Simulation summary

Compound & Symmetry & Functional & Remark & Net magnetic moment [μB per formula unit] \\
\hline
NiYbLaN & Cmcm, orthorhombic & r2SCAN meta-GGA & the magnetic order is undecided & 0.00 \\
MnCd$_3$Se$_4$ & Pmm2, orthorhombic & DFT (PBEsol) & - & 0.00 \\
PbGa$_4$Hf$_5$ & P4/m, tetragonal & r2SCAN meta-GGA & - & 0.00 \\
RuAu$_2$O$_6$ & P4$_2$/nnm, tetragonal & r2SCAN meta-GGA & - & 0.00 \\
Ga$_2$Ba$_4$O$_7$ & P2$_1$/c, monoclinic & r²SCAN+rVV10 & - & 0.00 \\
Cu4SbCo3O8 & R-3m & PBE+U & another spin order may be lower & 2.67 \\
HfLi$_2$TeO$_6$ & R-3, rhombohedral & r2SCAN meta-GGA & - & 0.00 \\
NbSrF$_6$ & C2, monoclinic & r2SCAN meta-GGA & - & 0.00 \\
Ti$_{15}$Sr$_8$Ba$_8$GeO$_{48}$ & Imm2, orthorhombic & r²SCANh & - & 0.00 \\
Ti$_3$Zr$_{12}$Ba$_{16}$GeO$_{48}$ & Fm-3m, cubic & r²SCANh & - & 0.00 \\
Co7Au2 & P-31m & vdW-DF-cx & another spin order may be lower & 11.53 \\
Cs2AgI & Fm-3m & r2SCAN meta-GGA & - & 0.00 \\
BeCuS$_2$ & P3m1, trigonal & r²SCAN+rVV10 & - & 0.00 \\
AuPd$_5$Ge & P4/mmm, tetragonal & r2SCAN meta-GGA & - & 0.00 \\
SnFeMgLaO$_6$ & Pc, monoclinic & r²SCAN+U & - & 0.00 \\
Th$_{31}$Ba & Pm-3m, cubic & r2SCAN meta-GGA & - & 0.00 \\
NbNi$_3$O$_6$ & P-1, triclinic & r²SCAN+U & - & 0.5 \\
K$_3$BP$_2$ & C2/c, monoclinic & DFT (PBE) & - & 0.00 \\
Bi2OS2 & P4/nmm & HSE06+D3 & - & 0.00 \\
RuCrCuO$_6$ & Cc, monoclinic & r²SCAN+U & - & 0.00 \\
PbPd$_6$Mn$_3$ & P4/mmm, tetragonal & r2SCAN meta-GGA & - & 0.1 \\
Ge2 Ni2 Sm1 & I4/mmm & HSE06 hybrid DFT & doubtful: the run may have ended in a false, metastable or unconverged electronic or spin state; other calculations of this phase find no net moment & 7.35 \\
TcBaSi & P4/nmm, tetragonal & optB86b-vdW & - & 0.00 \\
ScVRh4Ga2 & P4/mmm & r2SCAN meta-GGA & - & 1.95 \\
La$_2$NiMnO$_6$ (lanthanum nickel manganese oxide) & Cc, monoclinic & r²SCAN+U & - & 0.00 \\
L10 CoFe & P4/mmm & r²SCAN+rVV10 & - & 1.14 \\
RhZr$_3$ & I-42m, tetragonal & r2SCAN meta-GGA & - & 0.26 \\
NaCrTiO4 & P1 & r²SCAN+U & - & 0.00 \\
Co$_2$B (dicobalt boride) & I4/mcm, tetragonal & DFT (PBE) & - & 2.32 \\
SrSi & Immm & r2SCAN meta-GGA & - & 0.1 \\
Ge$_2$SiH & P-3, trigonal & r²SCAN+rVV10 & - & 0.00 \\
Ir$_2$RhMnSi$_2$ & Pmn2$_1$, orthorhombic & r2SCAN meta-GGA & - & 4.12 \\